Calculated properties

Hf6FeGa2 (space group P-62m, hexagonal), (0001) surface plane, top layer half a plane of Hf3Fe, then Hf3Ga2
functional: r2SCAN meta-GGA
surface energy: 2.1 J/m²

Sr2Ca2MnTiGe2O12 (space group P1, triclinic), (011) surface plane
functional: r2SCAN meta-GGA
surface energy: 1.4 J/m²

TiMo5 (space group C2/m, monoclinic), (31-1) surface plane
functional: r2SCAN meta-GGA
surface energy: 3.2 J/m²

CaMg2Pt (space group Cmcm, orthorhombic), (041) surface plane
functional: r2SCAN meta-GGA
surface energy: 0.8 J/m²

YRuSn3 (space group I4mm), (100) surface, 4.7 Å film
functional: HSE06 hybrid DFT
remark: doubtful: it includes the strain energy of another functional's geometry
surface energy: 0.8 J/m²

BiTaO4 (space group P-1), (1-20) surface
functional: r2SCAN meta-GGA
surface energy: 0.8 J/m²

Sb2TeS5 (space group Cmcm, orthorhombic), (110) surface plane
functional: r2SCAN+rVV10
remark: perhaps lowered by a distortion
surface energy: 0.1 J/m²

TiPtPb (space group F-43m, cubic), (100) surface plane
functional: r2SCAN meta-GGA
remark: may be polar
surface energy: 1.8 J/m²

Rb3NpO4(OH)2·H2O (space group P21/c, monoclinic), (011) surface plane, top layer RbO, then half a plane of H and H
functional: r2SCAN meta-GGA
surface energy: 0.2 J/m²

Mg2ScZn (space group I4/mmm, tetragonal), (100) surface plane, film thickness 4.5 Å
functional: DFT (PBEsol)
surface energy: 1.1 J/m²

pyrochlore Gd2Sn2O7, (110) surface plane
functional: r2SCAN meta-GGA
surface energy: 2.0 J/m²

Ti6CN5 (space group C2/m, monoclinic), (10-1) surface plane
functional: r2SCAN meta-GGA
surface energy: 1.6 J/m²

CsSrCaLaMg8Al8N16 (space group I-4, tetragonal), (110) surface plane
functional: r2SCAN meta-GGA
remark: may be polar
surface energy: 1.6 J/m²

YRh3 (space group P63/mmc, hexagonal), (10-10) surface plane
functional: r2SCAN+rVV10
surface energy: 2.2 J/m²

Zr3Al2O (space group P4132, cubic), (221) surface plane
functional: r2SCAN meta-GGA
surface energy: 1.8 J/m²

Sc2SnN (space group P63/mmc, hexagonal), (11-20) surface plane, film thickness 6.5 Å
functional: SevenNet-0 (machine-learned potential)
surface energy: 1.0 J/m²

MgTmSn (space group I4/mmm, tetragonal), (100) surface plane, film thickness 4.4 Å
functional: DFT (PBEsol)
surface energy: 1.0 J/m²

ZrCoSi (space group Pnma, orthorhombic), (010) surface plane, film thickness 5.7 Å
functional: r2SCAN meta-GGA
surface energy: 2.5 J/m²

Fe4Ti2O9 (space group P1, triclinic), (11-1) surface plane
functional: r2SCAN meta-GGA
remark: may be polar
surface energy: 1.1 J/m²

Pt6Ni5Si (space group Cmmm), (010) surface, 5.8 Å film
functional: DFT-LDA
remark: doubtful: it includes the strain energy of another functional's geometry
surface energy: 2.8 J/m²

LiCdBi (space group Pnma, orthorhombic), (111) surface plane
functional: r2SCAN+rVV10
surface energy: 0.5 J/m²

ZnAlNOF6 (space group C2/m, monoclinic), (20-1) surface plane
functional: r2SCAN+rVV10
remark: may be polar
surface energy: 1.0 J/m²

AlTi8Nb8Sb7O48 (space group P1, triclinic), (1-10) surface plane
functional: r2SCAN meta-GGA
surface energy: 0.9 J/m²

ThNiPb (space group F-43m, cubic), (110) surface plane, film thickness 11.6 Å
functional: SevenNet-l3i5 (machine-learned potential)
surface energy: 1.0 J/m²

CuFeCr4S8 (space group F-43m), (310) surface
functional: r2SCAN meta-GGA
surface energy: 1.0 J/m²

Ba2SnTe2Se2 (space group P21/m), (10-1) surface, ending in Ba over Te
functional: r2SCAN+rVV10
surface energy: 0.3 J/m²

Li2Au (space group Fm-3m, cubic), (100) surface plane
functional: DFT (PBEsol)
surface energy: 0.4 J/m²

BaSI (space group C2/m, monoclinic), (010) surface plane, film thickness 12.7 Å
functional: PET-OMat-S (machine-learned potential)
surface energy: 0.2 J/m²

GdAgHg6Cd4Te4Se8 (space group P1, triclinic), (3-10) surface plane
functional: r2SCAN+rVV10
surface energy: 0.3 J/m²

Nb2CoOsSn2 (space group I-42d, tetragonal), (211) surface plane
functional: r2SCAN meta-GGA
surface energy: 2.0 J/m²

Ti2NbVO8 (space group Imm2, orthorhombic), (100) surface plane, film thickness 9.8 Å
functional: DFT-LDA
remark: doubtful: it includes the strain energy of another functional's geometry
surface energy: 1.1 J/m²

HfZrCSb (space group P-3m1, trigonal), (11-20) surface plane, film thickness 8.5 Å
functional: HSE12s
remark: doubtful: it includes the strain energy of another functional's geometry
surface energy: 1.8 J/m²